DFT results

r2SCAN run on Cs3AlO3 (P21/c) finished: mean Bader effective charge QB of Cs = 0.80 e, mean Bader effective charge QB of Al = 2.52 e, mean Bader effective charge QB of O = -1.64 e
r2SCAN run on Y5Pd2As (I4/mcm) finished: mean Bader effective charge QB of Y = 1.39 e, mean Bader effective charge QB of Pd = -2.25 e, mean Bader effective charge QB of As = -2.18 e
r2SCAN run on FeRh4Zn2Sn (P4/mmm) finished: mean Bader effective charge QB of Fe = 0.75 e, mean Bader effective charge QB of Rh = -0.62 e, mean Bader effective charge QB of Zn = 0.46 e, mean Bader effective charge QB of Sn = 0.81 e
r2SCAN run on ordered Sc0.5Al0.5N (Pmc21) finished: mean Bader effective charge QB of Sc = 1.89 e, mean Bader effective charge QB of Al = 2.48 e, mean Bader effective charge QB of N = -2.18 e
r2SCAN run on ScZnAl2 (Ama2) finished: mean Bader effective charge QB of Sc = 1.35 e, mean Bader effective charge QB of Zn = -0.74 e, mean Bader effective charge QB of Al = -0.30 e
r²SCAN+U run on BaSr7Cu3Co5O24 (Cm) finished: mean Bader effective charge QB of Ba = 1.58 e, mean Bader effective charge QB of Sr = 1.64 e, mean Bader effective charge QB of Cu = 1.42 e, mean Bader effective charge QB of Co = 1.74 e, mean Bader effective charge QB of O = -1.08 e
r²SCAN+U+rVV10 run on Cs3CuBr5 (I422) finished: mean Bader effective charge QB of Cs = 0.84 e, mean Bader effective charge QB of Cu = 0.80 e, mean Bader effective charge QB of Br = -0.67 e
r2SCAN run on DyAl3(BO3)4 (dysprosium aluminium borate) (R32) finished: mean Bader effective charge QB of Dy = 2.28 e, mean Bader effective charge QB of Al = 2.61 e, mean Bader effective charge QB of B = 2.43 e, mean Bader effective charge QB of O = -1.65 e
r2SCAN run on BaAuF6 (C2/m) finished: mean Bader effective charge QB of Ba = 1.79 e, mean Bader effective charge QB of Au = 1.90 e, mean Bader effective charge QB of F = -0.61 e
r²SCAN+rVV10 run on Tl3Pb2US6 (C2/m) finished: mean Bader effective charge QB of Tl = 0.61 e, mean Bader effective charge QB of Pb = 1.07 e, mean Bader effective charge QB of U = 2.13 e, mean Bader effective charge QB of S = -1.02 e
r2SCAN run on La3Rh2 (R-3c) finished: mean Bader effective charge QB of La = 1.14 e, mean Bader effective charge QB of Rh = -1.71 e
r2SCAN run on Zr6NbRh2 (C2/m) finished: mean Bader effective charge QB of Zr = 0.78 e, mean Bader effective charge QB of Nb = -1.11 e, mean Bader effective charge QB of Rh = -1.79 e